DFT results

## PtNiSi₂ [Pmn2₁]
PBE results
conventional cell volume (Z = 2): 111.1 Å³

## SnSiF [P1̄]
r2SCAN+rVV10 results
volume of the conventional unit cell: 988.3 Å³
number of atoms in the cell: 48

## Cs2CaCl4 [I4/mmm]
HSE06 results
unit cell volume (Z = 2): 510.0 Å³
volume per atom: 36.43 Å³

## Na₂FeCrS₄ [P2/c]
r2SCAN results
cell volume V (Z = 2): 289.0 Å³